Simulation summary

amorphous Al₂O₃-Sc₂O₃-HfO₂ (molar ratio 55.1:31.8:13.1) by r²SCAN+rVV10 (remark: a learned potential made the glass) → mass density (ρ) 3.98 g/cm^3
BaNiO₃ (barium nickel oxide) in P6₃mc, hexagonal by hybrid DFT (HSE06) → calculated widest DOS gap near the Fermi level E_F 3.193 eV, calculated HOMO-LUMO gap 3.193 eV
Ca₄(CN₂)N₂ in Pnma, orthorhombic by DFT (r2SCAN) → one-dimensional rms displacement of Ca atoms at 298 K 0.087 Å, one-dimensional rms displacement of C atoms at 298 K 0.101 Å, one-dimensional rms displacement of N atoms at 298 K 0.108 Å
Zr₂Au₃ intermetallic in P4/nmm, tetragonal by DFT (r2SCAN) → total spin moment (SOC included) 0.12 μB per formula unit